Q: What does DFT (r2SCAN) give for Cu3 S2 Se1 in No. 44?
A: The unit cell volume (Z = 2) is 217.7 Å³ and the volume per atom is 18.14 Å³.

Q: What does DFT-PBEsol give for Co1 Pt1 Se2 in No. 166?
A: The unit-cell volume (hexagonal axes) is 207.4 Å³, the number of formula units Z is 3 and the volume per atom is 17.28 Å³.

Task: estimate the rev-vdW-DF2 result for Nb3IrPt2 in P4/mmm.
Answer: volume of the unit cell 97.18 Å³ and number of formula units Z 1

Task: estimate the PET-OMAD-S (machine-learned potential) result for ZnAs2 (zinc diarsenide) in No. 98.
Answer: unit cell volume 249.5 Å³ and number of formula units Z 4

Task: estimate the DFT-PBEsol result for La1 Sb2 Se2 Y3 in No. 6.
Answer: unit cell volume 215.6 Å³ and number of formula units Z 1

Task: estimate the PET-OMat-S (machine-learned potential) result for B1 La1 Pt1 Rh2 in No. 123.
Answer: unit cell volume (5 atoms) 80.46 Å³

Task: estimate the r2SCAN+rVV10 result for FeScSe3 in P-1.
Answer: unit-cell volume 1918 Å³, number of atoms in the cell 80 and volume per atom 23.97 Å³

Task: estimate the N12 result for L12 NbCo3 in Pm-3m.
Answer: cell volume 46.32 Å³ and number of formula units Z 1

Q: What does DFT (r2SCAN) give for OsNb4N3H2 in P-6m2?
A: The cell volume V is 100.5 Å³ and the number of formula units Z is 1.

Task: estimate the DFT-PBEsol result for As1 Bi3 Pt2 in No. 4.
Answer: cell volume V (12 atoms) 280.8 Å³ and volume per atom 23.40 Å³

Q: What does rev-vdW-DF2 give for orthorhombic CoTe2 in Pnnm?
A: The volume of the unit cell (Z = 2) is 130.1 Å³.

Task: estimate the DFT-PBEsol result for SnGePb4 in Cm.
Answer: cell volume V 440.7 Å³ and number of formula units Z 2

Task: estimate the MACE-MPA-0 (machine-learned potential) result for dhcp cobalt.
Answer: conventional cell volume (4 atoms) 43.53 Å³

Q: What does DFT-PBEsol give for Cu1 Ga1 O4 Sn2 in No. 12?
A: The cell volume (16 atoms) is 221.0 Å³ and the volume per atom is 13.81 Å³.

Task: estimate the PBE+D3(BJ) result for Ni1 Pt1 Te4 in No. 12.
Answer: conventional cell volume 276.2 Å³ and number of atoms in the cell 12

Q: What does r2SCAN+rVV10 give for F6 Ge2 Zn1 in No. 31?
A: The cell volume (18 atoms) is 255.1 Å³ and the volume per atom is 14.17 Å³.